First-principles data

Q: What does r²SCAN give for Sc2Ni2In in P4/mbm?
A: The EFG tensor eigenvalue V$_{zz}$ for Sc is 2.72 ×10²¹ V/m², the asymmetry parameter η of the Sc EFG tensor is 0.14, the absolute value of the nuclear quadrupole coupling constant of scandium is 14.5 MHz, the highest NQR transition frequency for Sc is 3.10 MHz, the EFG tensor eigenvalue V$_{zz}$ for Ni is 7.15 ×10²¹ V/m² and the asymmetry parameter η of the Ni EFG tensor is 0.27.

Q: What does r2SCAN+U give for NpO$_{2}$Cl$_{2}$ in Pnma?
A: The EFG tensor eigenvalue V$_{zz}$ for Cl is -9.55 ×10²¹ V/m², the asymmetry parameter η of the Cl EFG tensor is 0.49, the absolute value of the nuclear quadrupole coupling constant of chlorine is 18.9 MHz and the highest NQR transition frequency for Cl is 9.80 MHz.

Task: estimate the r²SCAN result for TlCaBiF$_{6}$ in P-31c.
Answer: EFG tensor eigenvalue V$_{zz}$ for Tl 1.36 ×10²¹ V/m², asymmetry parameter η of the Tl EFG tensor 0.00, EFG tensor eigenvalue V$_{zz}$ for Ca 2.28 ×10²¹ V/m², asymmetry parameter η of the Ca EFG tensor 0.00, absolute value of the nuclear quadrupole coupling constant of calcium 2.25 MHz and highest NQR transition frequency for Ca 0.481 MHz

Q: What does r2SCAN+rVV10 give for Cs3Bi3SnS8 in R-3m?
A: The calculated lowest direct bandgap is 1.80 eV and the calculated band gap including spin-orbit coupling is 1.17 eV.

Task: estimate the r2SCAN+U result for the (100) surface of AgCoPO4 in P-1 (ending in O over O and AgP, from the bulk band edges).
Answer: surface electron affinity χ 4.31 eV

Task: estimate the r²SCAN result for LaIr2B2C in I4/mmm.
Answer: u$_{rms}$,∥c(C, 298 K) 0.062 Å and rms displacement of C perpendicular to c at 298 K 0.079 Å

Q: What does r²SCAN give for YAgGa$_{2}$ in Cmcm?
A: The formation energy is -0.52 eV atom⁻¹.

Q: What does r²SCAN give for HfTi$_{3}$Zn$_{2}$ in P4/mmm?
A: The average volume per atom is 16.9 Å^3/atom.

Q: What does r2SCAN-L give for a 2D form of Sc$_{4}$C$_{2}$F$_{3}$?
A: The electronic density of states near the Fermi level (within about 0.4 eV) is 0.301 states/eV per atom.

Q: What does r²SCAN give for Rb$_{2}$Ag$_{2}$ThO$_{4}$ in C2/m?
A: The frequency of the lowest Γ-point optical mode (negative values denote imaginary frequencies) is 50.42 cm⁻¹, the mean electronic dielectric constant ε$_{∞}$ is 4.039 and the mean long-wavelength refractive index is 2.010.

Task: estimate the r²SCAN result for TeOF$_{2}$ in P2$_{1}$.
Answer: strongest infrared line wavenumber 674 cm⁻¹, intensity of the strongest IR band 424 km/mol, total infrared absorption intensity 2070 km/mol and highest polar LO phonon frequency 819 cm⁻¹

Q: What does r²SCAN give for Na$_{2}$Nb$_{2}$Se$_{3}$S in P3m1?
A: The VB1–VB2 splitting is 0.53 eV.